Calculated properties

optB88-vdW predicts that InCd2LiTe2Se2 (Fmm2, no. 42) has an average volume per atom of 31.6 Å3/atom.

DFT (r2SCAN) gives Al3AgMg3Ge2 (P-62m, no. 189) a mass density of 4.144 g cm⁻³, an average distance from each atom to its closest neighbor of 2.659 Å, a lattice constant a of 6.743 Å, a c-axis lattice parameter of 4.143 Å and a mean bond length between the Ag site and its 9 nearest neighbours of 2.699 Å.

r²SCAN+rVV10 gives ScSe (Cmcm) a wavelength of the dip in R(λ) of 490 nm and a reflectance at the dip minimum of 14 %.

DFT (r2SCAN) predicts that the (110) surface of MgLa2N2 (I4/mmm) (10.6 Å film) has a specific surface energy of 0.73 J/m².

DFT-PBEsol predicts that Sn5Ag3 (Cm, no. 8) has a DOS within ~0.2 eV of EF of 0.393 states/eV per atom.

DFT (r2SCAN) predicts that Hf4GeC2P (P-6m2, no. 187) has an average volume per atom of 15.5 Å3/atom.

DFT (r2SCAN) gives In2Ni8As (P4/mmm, no. 123) an average volume per atom of 12.7 Å3/atom.

r²SCAN0 gives ZnCa15O16 (P42/nmc, no. 137) an average volume per atom of 14.1 Å3/atom.

r²SCAN+U predicts that MoNpScO6 (P42nm, no. 102) has a saturation magnetisation μ_0M_s of 0.41 T.

DFT (r2SCAN) predicts that GaSc5Ge2 (I4/mcm, no. 140) has an E_f of -0.75 eV atom⁻¹.

r²SCAN shifted to the HSE06 gap gives NaH3Se2O6 (P21/c) an index of refraction for 589 nm light polarized perpendicular to the bc-plane of 1.73, a refractive index for 589 nm light polarised parallel to the b-axis of 1.74 and a real part of the refractive index for E ∥ c at 589 nm of 1.78.

DFT (r2SCAN) predicts that Ni4ZrHf2Ge4 (Immm, no. 71) has an imaginary part of the dielectric constant due to interband transitions at 3 eV of 16 and an imaginary part of the dielectric constant due to interband transitions at 5 eV of 12.